Computed values

When Sr4Se3 (space group R-3m) is calculated with r²SCAN+rVV10, the total spin moment is 0.00 μB per formula unit. When rhombohedral SrZrAs$_2$ (space group R$\bar{3}$m) is calculated with r2SCAN meta-GGA, the total spin moment is 0.00 μB per formula unit. When hexagonal UPdIn (space group P$\bar{6}$2m) is calculated with optB88-vdW (remark: other calculations of this phase find no net moment), the total spin moment is 2.35 μB per formula unit. We ran r2SCAN meta-GGA on SrCaPt (space group Pnma) and found that its total spin moment is 0.00 μB per formula unit. When Li2CeAs2 (space group P-3m1) is calculated with DFT (PBE), the total spin moment is 0.00 μB per formula unit. When monoclinic V$_5$Ru$_6$Ge (space group P2/m) is calculated with r2SCAN meta-GGA, the total spin moment is 0.00 μB per formula unit. We ran r2SCAN meta-GGA on rhombohedral NbCo$_2$Ni (space group R$\bar{3}$m) and found that its total spin moment is 0.95 μB per formula unit. We ran rev-vdW-DF2 on tetragonal Cs$_2$Se (space group P4/mmm) and found that its total spin moment is 0.00 μB per formula unit. We ran r2SCAN meta-GGA on tetragonal TiCu$_3$Si (space group P4/nmm) and found that its total spin moment is 0.00 μB per formula unit. We ran DFT-LDA on monoclinic C$_4$H$_{12}$Br$_4$CuN$_2$ (space group C2/c) (remark: other calculations of this phase find no net moment) and found that its total spin moment is 1.00 μB per formula unit. We ran r2SCAN meta-GGA on D019 MoCo$_3$ (space group P6$_3$/mmc) (remark: other calculations of this phase find no net moment) and found that its total spin moment is 1.50 μB per formula unit. We ran DFT (PBEsol) on cubic ZrMnCu$_4$ (space group F$\bar{4}$3m) and found that its total spin moment is 3.53 μB per formula unit. We ran r2SCAN meta-GGA on half-Heusler TaCoSb and found that its total spin moment is 0.00 μB per formula unit. When tetragonal Ca$_3$CuN$_2$S (space group P4/mmm) is calculated with DFT (PBEsol), the total spin moment is 0.30 μB per formula unit. When tetragonal Au$_8$Cd (space group I4/mmm) is calculated with r2SCAN meta-GGA, the total spin moment is 0.00 μB per formula unit. When trigonal Al$_4$BC (space group P3m1) is calculated with r2SCAN meta-GGA, the total spin moment is 0.00 μB per formula unit.